DFT results

| Formula | Space group | expt. | Method | Result |
|---|---|---|---|---|
| tetragonal Al₂VHf | P4/mmm, no. 123 | - | r²SCAN | energy above the convex hull 114 meV atom⁻¹; cohesive energy 4.88 eV atom⁻¹; DOS(EF) 0.44 per eV per atom; Sommerfeld constant without mass enhancement 4.12 mJ/(mol K²); ρ_calc 7.07 g/cc; SOC-corrected formation energy -0.331 eV atom⁻¹ |
| monoclinic Pt₂SrSb₂ | C2/m, no. 12 | Pt2SrSb2 (possible derivative of CaBe2Ge2 type, structure unresolved): Sommerfeld coefficient = 9.2 mJ/(mol K²) (polycrystal, specific heat) | r²SCAN | energy above the convex hull 54 meV atom⁻¹; cohesive energy 4.44 eV atom⁻¹; DOS(EF) 0.40 per eV per atom; Sommerfeld constant without mass enhancement 4.70 mJ/(mol K²); ρ_calc 9.96 g/cc; SOC-corrected formation energy -0.759 eV atom⁻¹ |
| cubic CdCoDy₄ | F4̄3m, no. 216 | - | r²SCAN | energy above the convex hull 0.0 meV atom⁻¹; DOS(EF) 0.71 per eV per atom; Sommerfeld constant without mass enhancement 10.02 mJ/(mol K²); ρ_calc 9.21 g/cc |
| monoclinic TaZrBa₂S₆ | P2₁/c, no. 14 | - | r²SCAN | energy above the convex hull 38 meV atom⁻¹; cohesive energy 5.46 eV atom⁻¹; DOS(EF) 0.22 per eV per atom; Sommerfeld constant without mass enhancement 5.2 mJ/(mol K²); ρ_calc 5.11 g/cc; SOC-corrected formation energy -1.918 eV atom⁻¹ |